First-principles data

crystal & symmetry & functional & remark & result \\
\hline
monoclinic TaVH2Se4 & Pm & r2SCAN+rVV10 & - & unit cell volume 128.6 Å³; number of atoms in the cell 8 \\
tetragonal TiCu2Ga5 & I4/mmm & PET-OMAD-S (machine-learned potential) & - & unit cell volume 226.3 Å³; number of formula units Z 2 \\
monoclinic Sr4GeSeI2 & P2/m & PET-OMAD-S (machine-learned potential) & - & unit cell volume 281.1 Å³; number of formula units Z 1 \\
triclinic Ta48MnSi15 & P1 & r²SCAN & - & unit cell volume 1078 Å³; number of formula units Z 1 \\
rhombohedral Y2Rh3Si & R-3m & r²SCAN & - & unit cell volume (hexagonal axes) 309.8 Å³; number of formula units Z 3 \\
Co5Ni2Pt5 & P-1 & r²SCAN & - & unit cell volume (Z = 1) 155.2 Å³ \\
NaTbO2 & C2/m & r²SCAN & - & unit cell volume 330.2 Å³; number of atoms in the cell 24; volume per atom 13.76 Å³ \\
trigonal PtSnTe3S & P3m1 & r2SCAN+D3(BJ) & - & unit cell volume 157.4 Å³; number of formula units Z 1; volume per atom 26.24 Å³ \\
hexagonal SrPtAs & P6_3/mmc & r²SCAN & - & unit cell volume 142.0 Å³; number of atoms in the cell 6; volume per atom 23.67 Å³ \\
cubic RbKO & F-43m & r²SCAN & - & unit cell volume 284.2 Å³; number of formula units Z 4 \\
Ta2O5 & Cmmm & PBE & - & unit cell volume (14 atoms) 198.0 Å³ \\
monoclinic ordered BaAl1.5In0.5Se2Te2 & Pm & r²SCAN & - & unit cell volume 472.5 Å³; number of atoms in the cell 14 \\
Y4SbP2Se & P2/m & HSE06 & - & unit cell volume (Z = 1) 196.8 Å³ \\
cubic sodium lanthanum titanate (NaLaTi2O6) & Fm-3m & MACE-MPA-0 (machine-learned potential) & - & unit cell volume (40 atoms) 476.0 Å³ \\
rhombohedral ordered Ga0.4Al0.6N & R3m & SG4 & - & unit cell volume (hexagonal axes, 30 atoms) 323.2 Å³ \\
monoclinic Sc3ZrO6 & P2_1/m & r²SCAN & - & unit cell volume 221.4 Å³; number of atoms in the cell 20 \\
trigonal ordered Mg0.5Hg0.5Te & P3m1 & MS-PBEl & - & unit cell volume 279.8 Å³; number of atoms in the cell 8 \\
trigonal Pt2Al3 & P-3m1 & MACE-MPA-0 (machine-learned potential) & - & unit cell volume (Z = 1) 80.79 Å³ \\
cubic AgCuCoSn & F-43m & PET-OMat-S (machine-learned potential) & - & unit cell volume 247.5 Å³; number of formula units Z 4 \\
monoclinic H2SiO & P2_1/m & r2SCAN+D4 & - & unit cell volume (24 atoms) 303.8 Å³; volume per atom 12.66 Å³ \\
tetragonal BaLa5 & P4/mmm & r²SCAN & - & unit cell volume (Z = 1) 246.1 Å³; volume per atom 41.02 Å³ \\
monoclinic ordered Cs0.5Na0.5InO & Cm & HSE06 & - & unit cell volume 307.8 Å³; number of atoms in the cell 12; volume per atom 25.65 Å³ \\
orthorhombic molybdenum trioxide (MoO3) & P2_12_12_1 & r²SCAN & - & unit cell volume (16 atoms) 240.6 Å³ \\
stannite Cu2ZnGeSe4 & I-42m & PBEsol & - & unit cell volume 342.4 Å³; number of atoms in the cell 16 \\
rhombohedral Mn2NF & R-3m & r²SCAN & not the ground state; doubtful & unit cell volume (hexagonal axes, Z = 3) 142.3 Å³; volume per atom 11.86 Å³ \\
monoclinic CaFeIrGe2 & C2 & r²SCAN & - & unit cell volume (30 atoms) 528.4 Å³; volume per atom 17.61 Å³ \\
trigonal La4Sn2BrCl3 & P-3m1 & r2SCAN+rVV10 & - & unit cell volume 631.0 Å³; number of formula units Z 2 \\
trigonal barium zincate (BaZnO2) & P3_121 & r²SCAN & - & unit cell volume 201.5 Å³; number of atoms in the cell 12; volume per atom 16.79 Å³ \\
monoclinic Ag3CuRh2O6 & C2/m & r2SCAN+U & - & unit cell volume (Z = 2) 298.6 Å³ \\
cubic Pb2FeCoO6 & Fm-3m & LDA & - & unit cell volume 424.1 Å³; number of formula units Z 4; volume per atom 10.60 Å³ \\
UNi4P2 & P42/mnm & r²SCAN & - & unit cell volume (Z = 2) 179.9 Å³ \\
rhombohedral Cd2Sc3SbS8 & R-3m & HSE06 & - & unit cell volume (hexagonal axes) 966.0 Å³; number of atoms in the cell 42 \\